First-principles data

At the r2SCAN+rVV10 level, melt-quenched amorphous Si-P-O (cation ratio Si:P = 87:13) (remark: a learned potential made the glass; the cells have voids) shows a mean Born charge (O) of -1.57 e, a mean Born charge (P) of 3.36 e and a mean Born charge (Si) of 3.23 e. According to r2SCAN+rVV10, melt-quenched amorphous tantalum niobium lanthanum oxide (Ta0.6Nb0.23La0.17O2.33) (remark: a learned potential made the glass) has a mean Born charge (La) of 4.58 e, a mean Born charge (Nb) of 5.89 e, a mean Born charge (O) of -2.46 e and a mean Born charge (Ta) of 6.04 e. According to r2SCAN+rVV10, melt-quenched amorphous Al17.5Si10.4B7.2Mg4.8O55.3N4.8 (remark: a learned potential made the glass) has a mean Born charge (Al) of 2.75 e, a mean Born charge (B) of 2.06 e, a mean Born charge (Mg) of 2.07 e, a mean Born charge (N) of -1.99 e, a mean Born charge (O) of -1.73 e and a mean Born charge (Si) of 3.15 e. At the r2SCAN+rVV10 level, amorphous Si72Y18Al10 oxide (remark: a learned potential made the glass) shows a mean Born charge (Al) of 2.72 e, a mean Born charge (O) of -1.74 e, a mean Born charge (Si) of 3.23 e and a mean Born charge (Y) of 3.47 e. According to r2SCAN+rVV10, melt-quenched amorphous Si0.392C0.486N0.122:H (26 at.% H, density 1.934 g/cm³) (remark: a learned potential made the glass) has a mean Born charge (C) of -1.30 e, a mean Born charge (H) of -0.07 e, a mean Born charge (N) of -2.18 e and a mean Born charge (Si) of 2.34 e.